DFT results

C14H32N2O8P2 (P-1, No. 2)
functional: r2SCAN+rVV10
second-order elastic constant C44: 5.6 GPa
second-order elastic constant C55: 5.6 GPa
second-order elastic constant C66: 8.3 GPa
second-order elastic constant C14: -0.2 GPa
second-order elastic constant C15: 0.9 GPa
second-order elastic constant C16: 1.5 GPa

1L-ZrSe2/1L-BiClTe
functional: r2SCAN+rVV10
areal binding energy: 12.6 meV Å⁻²
d_int: 3.55 Å
interfacial dipole step ΔV: 0.115 eV

MnFeB (Cmcm)
functional: DFT-r2SCAN
second-order elastic constant C11: 313 GPa
second-order elastic constant C12: 124 GPa
second-order elastic constant C13: 137 GPa
second-order elastic constant C22: 364 GPa
second-order elastic constant C23: 112 GPa
second-order elastic constant C33: 383 GPa

PdPtBi6 (C2/m)
functional: r2SCAN+rVV10
total DOS at the Fermi energy calculated with SOC: 0.57 per eV per atom

CuPd6Mn2 (P4_2/mnm, No. 136)
functional: DFT-r2SCAN
maximum spin moment within an atomic sphere: 4.14 μB
avg. spin splitting (VBM − 1 eV to VBM): 0.030 eV
avg. spin splitting (CBM to CBM + 1 eV): 0.065 eV
largest transport spin polarization: 10 %
energy of the most stable non-altermagnetic spin configuration with respect to the most stable altermagnetic one: 3.4 meV per magnetic atom

Pt3ZrSc2 (Cmmm, No. 65)
functional: DFT-r2SCAN
plasma frequency: 6.03 eV
root mean square (RMS) electron velocity on the Fermi surface: 5.88 ×10⁵ m/s
resistivity–mean free path product (ρλ): 8.36 ×10⁻¹⁶ Ω m²
ωp,min: 5.61 eV
max. plasma freq.: 6.31 eV
figure of merit ρλ along the optimal transport axis: 7.65 ×10⁻¹⁶ Ω m²

Ag2LiAsBr6 (R3, No. 146)
functional: r2SCAN+rVV10
cell volume per atom: 26.4 Å3/atom

BiTm2K3Te6 (C2/m, No. 12)
functional: r2SCAN+rVV10 shifted to the HSE06 gap
n∞: 2.70
clamped-ion dielectric permittivity ε(∞): 7.27
index of refraction n for 589 nm light: 3.05
birefringence Δn at long wavelengths: 0.225
optical birefringence at 589 nm: 0.376
Abbe number: 5.3

V2MgCuO7 (Cc, No. 9)
functional: DFT-r2SCAN
bulk modulus: 76 GPa

ordered ReS1.25Se0.75 (P3m1, No. 156), in the unit cell of W4S5Se3
functional: rVV10
average distance from each atom to its closest neighbor: 2.471 Å
average of the 6 shortest interatomic distances from the Re site: 2.483 Å

NaRbPH (P3m1, No. 156), in the unit cell of KNaPH
functional: DFT-r2SCAN
theoretical Eg^dir: 2.036 eV

Pd2B (Pbcn)
functional: DFT-r2SCAN
shear modulus: 49 GPa
Young's modulus: 134 GPa